formula	symmetry	method	result
LaAgGa5	P4/mmm, #123	r²SCAN	energy above hull 167 meV/atom; cohesive energy 3.26 eV/atom; states at Fermi level 0.40 per eV per atom; unenhanced Sommerfeld coefficient 6.65 mJ/(mol K²); density 6.80 g/cm³
AlBiO4	Cmmm, #65	GGA-PBEsol	lowest optical phonon at the zone centre (negative if imaginary) 103.8 cm⁻¹; mean linear thermal expansion coefficient at 300 K 4.996 10⁻⁶/K; mean Grüneisen parameter at 300 K 0.976; heat capacity at constant pressure at 300 K 112.68 J/(mol K); entropy at 298.15 K 107.64 J/(mol K)
Y3Ru2Cu	P4/mmm, #123	r²SCAN, harmonic	ratio of the lowest phonon gap's upper edge to its lower (1 if there is no gap) by r2SCAN 1; zero-point energy by r2SCAN 24.4 meV per atom; vibrational entropy at 298 K by r2SCAN 228.6 J/(mol K)
Zr2Rh2Au	P4/mbm, #127	PBEsol+DMFT	electronic heat capacity coefficient γ 8.710 mJ/(mol K²)
Y3W2N6	I4/mmm, #139	r²SCAN	energy above hull 103 meV/atom; cohesive energy 6.45 eV/atom; states at Fermi level 0.21 per eV per atom; unenhanced Sommerfeld coefficient 5.6 mJ/(mol K²); density 8.27 g/cm³; formation energy with spin-orbit coupling -1.259 eV/atom
CaLa7Mn8O24	Pm, #6	r²SCAN+U	energy above hull 0.0 meV/atom; states at Fermi level 0.10 per eV per atom; unenhanced Sommerfeld coefficient 9.2 mJ/(mol K²); density 6.40 g/cm³
BaGa4	I4/mmm	ab initio molecular dynamics (r²SCAN, at a learned potential's melting point)	heat of fusion by ab initio dynamics 114.5 kJ/mol; change of volume on melting 14.4 %; volume of the crystal at the calculated melting point, by ab initio dynamics 24.60 Å³ per atom; density of the melt at the calculated melting point, by ab initio dynamics 4.91 g/cm³; mean diffusion coefficient of the melt's atoms at the calculated melting point, by ab initio dynamics 3.5 10⁻⁵ cm²/s; density of states at the Fermi level of the melt at the calculated melting point, by ab initio dynamics 0.48 per eV and atom
YScPTe	R3m, #160	r²SCAN	energy above hull 65 meV/atom; cohesive energy 5.10 eV/atom; states at Fermi level 0.52 per eV per atom; unenhanced Sommerfeld coefficient 4.88 mJ/(mol K²); density 5.08 g/cm³; formation energy with spin-orbit coupling -1.648 eV/atom
Ba2MnF7	C2/c, #15	PET-OMat, harmonic, at constant volume, on a structure that the potential relaxed and DFT didn't	harmonic heat capacity at 298 K by a learned potential 222 J/(mol K)
CuAg4Ga4	I4/mmm, #139	r²SCAN	energy above hull 107 meV/atom; cohesive energy 2.90 eV/atom; states at Fermi level 0.28 per eV per atom; unenhanced Sommerfeld coefficient 6.03 mJ/(mol K²); density 8.78 g/cm³
half-Heusler LiCdAs	-	PET-OMAD-S (machine-learned potential)	lowest optical phonon at the zone centre (negative if imaginary) 153.9 cm⁻¹; mean linear thermal expansion coefficient at 300 K 20.25 10⁻⁶/K; mean Grüneisen parameter at 300 K 1.550; heat capacity at constant pressure at 300 K 72.12 J/(mol K); entropy at 298.15 K 105.33 J/(mol K)
Na3CeV2Se6	C2/m, #12	r²SCAN	energy above hull 20 meV/atom; cohesive energy 4.05 eV/atom; states at Fermi level 0.44 per eV per atom; unenhanced Sommerfeld coefficient 12.4 mJ/(mol K²); density 4.75 g/cm³
Sr2YMn3O8	P4/mmm, #123	r²SCAN+U	isochoric heat capacity (50 K) 43 J/(mol K); isochoric heat capacity (100 K) 125 J/(mol K); isochoric heat capacity (200 K) 237 J/(mol K); isochoric heat capacity (298 K) 287 J/(mol K); isochoric heat capacity (600 K) 332 J/(mol K); isochoric heat capacity (1000 K) 343 J/(mol K)
Ni4AlSi	C2/m, #12	r²SCAN	energy above hull 89 meV/atom; cohesive energy 4.92 eV/atom; states at Fermi level 0.56 per eV per atom; unenhanced Sommerfeld coefficient 7.86 mJ/(mol K²); density 7.34 g/cm³
Sc2MgRh4Zn	R-3m	r²SCAN	energy above hull 3 meV/atom; cohesive energy 4.96 eV/atom; states at Fermi level 0.41 per eV per atom; unenhanced Sommerfeld coefficient 7.68 mJ/(mol K²); density 8.09 g/cm³
Y4Rh2Cu	R-3m, #166	r²SCAN	energy above hull 50 meV/atom; cohesive energy 5.04 eV/atom; states at Fermi level 0.68 per eV per atom; unenhanced Sommerfeld coefficient 11.27 mJ/(mol K²); density 6.52 g/cm³